DFT results

beta-sodium borohydride (P4$_{2}$/nmc), interstitial Cu
functional: r2SCAN with HSE06 band edges
remark: further charges may be stable
number of unpaired electrons in the +3 charge state: 0.00
number of unpaired electrons in the +2 charge state: 1
number of unpaired electrons in the +1 charge state: 0.00
number of unpaired electrons in the -1 charge state: 0.00